Computed values

crystal & space group & case & theory & computed photodiode band gap [eV] \\
\hline
CaSnO3 & R-3 & - & HSE06, with r²SCAN's spin-orbit correction & 4.80 \\
orthorhombic Ge$_2$HgO$_5$ & Pbam & wavelength: 355, thickness: 2000, diameter: 80, bias: 5, gap: HSE06, bands: semilocal & HSE06, with r²SCAN's spin-orbit correction & 2.29 \\
tetragonal ordered Mg$_{0.5}$Hg$_{0.5}$Te & I$\bar{4}$2d & wavelength: 355, thickness: 2000, diameter: 80, bias: 5, gap: HSE06, bands: hse06 & HSE06, with r²SCAN's spin-orbit correction & 1.31 \\
Bi12SiO20 & I23 & wavelength: 248, thickness: 2000, diameter: 50, bias: 3, gap: HSE06, bands: semilocal & HSE06, with r²SCAN's spin-orbit correction & 3.31 \\